DFT results

## CdI2-type cobalt dioxide
r2SCAN+U+rVV10 results
remark: the magnetic order is undecided
highest magnetic moment on any atom: 1.04 μ_B
magnetic polarization J: 0.00 T

## Zr₂TiO₃ in P-6
r2SCAN+U results
highest magnetic moment on any atom: 0.71 μ_B
magnetic polarization J: 0.00 T
energy gain of the FM state over the most stable alternative spin configuration: -53.8 meV per magnetic atom

## CoIr₆Al in P4/mmm
DFT-r2SCAN results
highest magnetic moment on any atom: 2.02 μ_B
magnetic polarization J: 0.30 T
absolute spin polarisation at the Fermi level: 3 %
energy gain of the FM state over the most stable alternative spin configuration: 15 meV per magnetic atom

## PtWCl₆ in P-1
r2SCAN+rVV10 results
remark: the magnetic order is undecided
highest magnetic moment on any atom: 1.10 μ_B
magnetic polarization J: 0.04 T
energy gain of the FM state over the most stable alternative spin configuration: -1 meV per magnetic atom

## Mn₂Co in Imma
DFT-r2SCAN results
highest magnetic moment on any atom: 3.42 μ_B
magnetic polarization J: 1.53 T
absolute spin polarisation at the Fermi level: 32 %
energy gain of the FM state over the most stable alternative spin configuration: -160 meV per magnetic atom

## TaCrC in P4/mmm
DFT-r2SCAN results
highest magnetic moment on any atom: 1.63 μ_B
magnetic polarization J: 0.00 T
absolute spin polarisation at the Fermi level: 0.00 %
energy gain of the FM state over the most stable alternative spin configuration: -83 meV per magnetic atom

## Fe₇As₁₇ in C2/m
DFT-r2SCAN results
remark: the magnetic order is undecided
highest magnetic moment on any atom: 1.31 μ_B
magnetic polarization J: 0.08 T
absolute spin polarisation at the Fermi level: 56 %

## Cr₃BS₆ in Pnma
r2SCAN+rVV10 results
highest magnetic moment on any atom: 2.60 μ_B
magnetic polarization J: 0.00 T
energy gain of the FM state over the most stable alternative spin configuration: -19.8 meV per magnetic atom

## NiMnO₃ in Pnna
r2SCAN+U results
highest magnetic moment on any atom: 2.64 μ_B
magnetic polarization J: 0.00 T
energy gain of the FM state over the most stable alternative spin configuration: -49 meV per magnetic atom
expt.: NiMnO3 (R-3): ordered moment 2.2 μB (for Mn, neutron diffraction); NiMnO3 (ilmenite, R-3): saturation magnetisation 0.126 T (298 K)

## Ni₂MoO₆ in Pbcn
r2SCAN+U results
remark: the magnetic order is undecided
highest magnetic moment on any atom: 1.61 μ_B
magnetic polarization J: 0.00 T
energy gain of the FM state over the most stable alternative spin configuration: 0.0 meV per magnetic atom

## W₂MoO₇ in P1
r2SCAN+U+rVV10 results
highest magnetic moment on any atom: 1.69 μ_B
magnetic polarization J: 0.00 T
energy gain of the FM state over the most stable alternative spin configuration: -4 meV per magnetic atom

## LiCa₂Mn₂P₃ in P6₃/mmc
DFT-r2SCAN results
highest magnetic moment on any atom: 3.90 μ_B
magnetic polarization J: 0.00 T
energy gain of the FM state over the most stable alternative spin configuration: -356 meV per magnetic atom